Simulation summary

formula  space group  theory  result  lab value
monoclinic Ni1 Sn3 Y2  No. 8  r²SCAN  energy above hull 85 meV/atom; cohesive energy 4.38 eV/atom; states at Fermi level 0.65 per eV per atom; unenhanced Sommerfeld coefficient 9.18 mJ/(mol K²); density 7.06 g/cm³; formation energy with spin-orbit coupling -0.599 eV/atom  -
monoclinic Co4 Mn1 Zn1  No. 12  r²SCAN  energy above hull 38 meV/atom; cohesive energy 3.99 eV/atom; states at Fermi level 0.62 per eV per atom; unenhanced Sommerfeld coefficient 8.82 mJ/(mol K²); density 8.40 g/cm³  -
monoclinic Au2 La4 Pt1 Rh1  No. 10  r²SCAN  energy above hull 37 meV/atom; cohesive energy 5.15 eV/atom; states at Fermi level 0.54 per eV per atom; unenhanced Sommerfeld coefficient 10.24 mJ/(mol K²); density 9.20 g/cm³; formation energy with spin-orbit coupling -0.922 eV/atom  -
hexagonal Ni9 P5 Sr1  No. 194  r²SCAN  energy above hull 0.0 meV/atom; cohesive energy 4.74 eV/atom; states at Fermi level 0.54 per eV per atom; unenhanced Sommerfeld coefficient 19.2 mJ/(mol K²); density 6.63 g/cm³  -
orthorhombic Au2 Cu1 Hf2 Sc1 Zn3  No. 38  r²SCAN  energy above hull 20 meV/atom; cohesive energy 4.00 eV/atom; states at Fermi level 0.55 per eV per atom; unenhanced Sommerfeld coefficient 11.70 mJ/(mol K²); density 11.35 g/cm³; formation energy with spin-orbit coupling -0.480 eV/atom  -
orthorhombic Ir1 Si2 Sr1  No. 63  r²SCAN  energy above hull 29 meV/atom; cohesive energy 5.30 eV/atom; states at Fermi level 0.41 per eV per atom; unenhanced Sommerfeld coefficient 3.84 mJ/(mol K²); density 7.10 g/cm³; formation energy with spin-orbit coupling -0.731 eV/atom  -
tetragonal Cr1 P1 Rh5  No. 123  r²SCAN  energy above hull 78 meV/atom; cohesive energy 5.24 eV/atom; states at Fermi level 0.79 per eV per atom; unenhanced Sommerfeld coefficient 13.02 mJ/(mol K²); density 10.31 g/cm³  -
Co8Sn  I4/mmm  r²SCAN  energy above hull 96 meV/atom; cohesive energy 4.47 eV/atom; states at Fermi level 0.53 per eV per atom; unenhanced Sommerfeld coefficient 11.25 mJ/(mol K²); density 9.19 g/cm³; formation energy with spin-orbit coupling 0.096 eV/atom  -
cubic N1 Sc1 Zr3  No. 221  r²SCAN  energy above hull 105 meV/atom; cohesive energy 5.95 eV/atom; states at Fermi level 0.89 per eV per atom; unenhanced Sommerfeld coefficient 10.50 mJ/(mol K²); density 5.80 g/cm³  -
rhombohedral Al1 Au4 Sn1 Zn2  No. 166  r²SCAN  energy above hull 103 meV/atom; cohesive energy 3.08 eV/atom; states at Fermi level 0.31 per eV per atom; unenhanced Sommerfeld coefficient 5.84 mJ/(mol K²); density 12.31 g/cm³; formation energy with spin-orbit coupling -0.154 eV/atom  -
tetragonal Ge7 Ti4 Zn1  No. 119  r²SCAN  energy above hull 31 meV/atom; cohesive energy 4.36 eV/atom; states at Fermi level 0.37 per eV per atom; unenhanced Sommerfeld coefficient 10.3 mJ/(mol K²); density 6.67 g/cm³  -
cubic Nb3 Te1  No. 223  r²SCAN  energy above hull 29 meV/atom; cohesive energy 5.62 eV/atom; states at Fermi level 0.51 per eV per atom; unenhanced Sommerfeld coefficient 4.76 mJ/(mol K²); density 9.22 g/cm³; formation energy with spin-orbit coupling -0.224 eV/atom  -
La6PdTe5  C2/m  r2SCAN+rVV10  energy above hull 20 meV/atom; cohesive energy 5.18 eV/atom; states at Fermi level 0.52 per eV per atom; unenhanced Sommerfeld coefficient 14.5 mJ/(mol K²); density 6.63 g/cm³; formation energy with spin-orbit coupling -1.647 eV/atom  -
Hf2ZrSn  Cmcm  r²SCAN  energy above hull 8 meV/atom; cohesive energy 5.79 eV/atom; states at Fermi level 0.50 per eV per atom; unenhanced Sommerfeld coefficient 4.68 mJ/(mol K²); density 10.31 g/cm³; formation energy with spin-orbit coupling -0.367 eV/atom  -
monoclinic Os1 Si2  No. 12  r²SCAN  energy above hull 72 meV/atom; cohesive energy 6.23 eV/atom; states at Fermi level 0.09 per eV per atom; unenhanced Sommerfeld coefficient 0.63 mJ/(mol K²); density 9.64 g/cm³; formation energy with spin-orbit coupling -0.387 eV/atom  Os1 Si2 (Cmce): formation enthalpy -24.6 kcal/mol, or -0.356 eV/atom (298 K); Os1 Si2 (orthorhombic, Cmce): density 9.66 g/cm³ (X-ray density, X-ray diffraction)
orthorhombic Cu1 La2 Pu1 S5  No. 36  r²SCAN  energy above hull 16 meV/atom; cohesive energy 5.35 eV/atom; states at Fermi level 0.04 per eV per atom; unenhanced Sommerfeld coefficient 0.72 mJ/(mol K²); density 6.11 g/cm³; formation energy with spin-orbit coupling -2.038 eV/atom  -
cubic Ag2 Pd1 Sc1  No. 216  r²SCAN  energy above hull 80 meV/atom; cohesive energy 3.85 eV/atom; states at Fermi level 0.49 per eV per atom; unenhanced Sommerfeld coefficient 4.60 mJ/(mol K²); density 8.73 g/cm³  -
tetragonal Ga1 Mn1 Ni2  No. 139  r²SCAN  energy above hull 0.0 meV/atom; cohesive energy 4.23 eV/atom; states at Fermi level 0.35 per eV per atom; unenhanced Sommerfeld coefficient 3.36 mJ/(mol K²); density 8.38 g/cm³  Ga1 Mn1 Ni2 (L21, Fm-3m): density 8.09 g/cm³ (powder, X-ray density from cell 5.835 A, X-ray diffraction)
Ca2ScAg2  P4/mbm  r²SCAN  energy above hull 86 meV/atom; cohesive energy 2.95 eV/atom; states at Fermi level 0.60 per eV per atom; unenhanced Sommerfeld coefficient 7.05 mJ/(mol K²); density 4.34 g/cm³  -
trigonal Al7 Mg12 Sr2  No. 147  r²SCAN  energy above hull 97 meV/atom; cohesive energy 2.37 eV/atom; states at Fermi level 0.36 per eV per atom; unenhanced Sommerfeld coefficient 18.1 mJ/(mol K²); density 2.30 g/cm³  -
orthorhombic O8 Os1 Sr4 Ti1  No. 65  r²SCAN  energy above hull 18 meV/atom; cohesive energy 5.87 eV/atom; states at Fermi level 0.23 per eV per atom; unenhanced Sommerfeld coefficient 7.7 mJ/(mol K²); density 6.17 g/cm³; formation energy with spin-orbit coupling -2.828 eV/atom  -
cubic Br6 Fr2 Sb1  No. 225  r2SCAN+rVV10  energy above hull 0.0 meV/atom; states at Fermi level 0.41 per eV per atom; unenhanced Sommerfeld coefficient 8.64 mJ/(mol K²); density 5.40 g/cm³; formation energy with spin-orbit coupling -1.295 eV/atom  -
Mg2Pt6B  Fm-3m  r²SCAN  energy above hull 0.0 meV/atom; cohesive energy 5.56 eV/atom; states at Fermi level 0.47 per eV per atom; unenhanced Sommerfeld coefficient 10.08 mJ/(mol K²); density 15.49 g/cm³; formation energy with spin-orbit coupling -0.662 eV/atom  -
CaLaMgSn  F-43m  r²SCAN  energy above hull 134 meV/atom; cohesive energy 3.22 eV/atom; states at Fermi level 0.84 per eV per atom; unenhanced Sommerfeld coefficient 7.88 mJ/(mol K²); density 4.52 g/cm³; formation energy with spin-orbit coupling -0.476 eV/atom  -